Calculated properties

Within r2SCAN+U, MgMnO2 (P2_1/m, #11) is found to have a K/G of 1.72, a longitudinal elastic wave velocity (v_l) of 7.94 km s⁻¹, a shear sound velocity of 4.55 km s⁻¹, an average sound velocity of 5.05 km s⁻¹, a Debye characteristic temperature of 695 K and a κ_ph,min of 2.0 W m-1 K-1. Within r2SCAN+U, IrNiO4 (Cmmm, #65) is found to have a maximum ρλ over the transport axes of 98.5 ×10⁻¹⁶ Ω m². Within r²SCAN, Ba2PbPuO6 (Fm-3m) is found to have a shortest Pb–O distance of 2.16 Å, a shortest Pu–O distance of 2.19 Å and a shortest Ba–O distance of 3.07 Å. K4P2O6·4H2O (Cc, #9) was studied in HSE06, where its calculated band gap E_g equals 6.15 eV. Within HSE06 + SOC, conduction electrons in tetragonal FOY (P4/nmm, #129) is found to have a largest ratio of power factor to scattering time at room temperature of 3.1 ×10¹⁰ W/(m K² s), a largest ratio of power factor to scattering time at 600 K of 8.4 ×10¹⁰ W/(m K² s) and a largest ratio of power factor to scattering time at 900 K of 15 ×10¹⁰ W/(m K² s). Within r²SCAN, cassiterite (O2Sn) ((100) biaxial strain, ε = -1.2%) is found to have a lowest q = 0 optical phonon frequency ν_opt (minus sign if imaginary) of 115.4 cm-1. As2O9Zr2 (C2/m, #12) was studied in r²SCAN, where its electron effective mass equals 4.00 m0. Within r²SCAN, AlCrS3 (Pnma, #62) (T = 600 K) is found to have a lattice thermal conductivity along the a axis within a single 100 nm grain of 2.5 W m-1 K-1, a b-axis κ_ph within one 100 nm crystallite of 14 W m-1 K-1 and an intragranular κ_lat along the c axis (grain size 100 nm) of 2.8 W m-1 K-1. Within r²SCAN, GaNiRuZr (F-43m, #216) is found to have an interband imaginary permittivity ε″ at 3 eV of 16 and an interband imaginary permittivity ε″ at 5 eV of 12. MgMo3N6V (P-6c2, #188) (double counting: fixed, bands: r2scan, kelvin: 300) was studied in r2SCAN+DMFT at 300 K with a fixed double counting, where its proportion of states on the magnetic ions at the poorer edge of the DMFT band gap, defined as 0 if the gap is absent or set by a broad band equals 0.00 %. Within r²SCAN, Al6Au12Ba (R-3m, #166) is found to have an unscreened free-electron (Drude) plasma energy of 5.20 eV, a lowest unscreened intraband plasma energy over electric-field directions of 4.80 eV, a Q_LSP (−ε′/ε″) at 633 nm of 1.3, a fraction of incident sunlight absorbed by an opaque specimen of 22 %, a visible transmittance T_vis at a film thickness of 10 nm of 27 % and a spectral extent of optical hyperbolicity of 0.00 eV. C2TaZr (Pmmn, #59) was studied in LDA, where its formation enthalpy equals -0.86 eV/atom. Within r²SCAN, MnNbPd2 (P4/mmm, #123) is found to have a wavelength of the reflectance dip of 390 nm and a dip reflectivity R_dip of 54 %. Within r2SCAN+rVV10, Rb3S6TiU2 (C2/m, #12) is found to have a μ_U of 2.33 Bohr magnetons and a μ_Ti of 1.24 Bohr magnetons. SrMg2Au4 (I4/mmm) was studied in r²SCAN, where its elastic stiffness constant C11 equals 138 GPa, its elastic stiffness constant C12 equals 75.3 GPa, its elastic stiffness constant C13 equals 41.3 GPa, its elastic stiffness constant C33 equals 127 GPa, its elastic stiffness constant C44 equals 21.8 GPa and its elastic stiffness constant C66 equals 26.8 GPa. Mo3Te4Zn (P-1, #2) was studied in r2SCANh, where its calculated E_g^dir equals 1.44 eV and its ρ equals 7.21 g/cm³.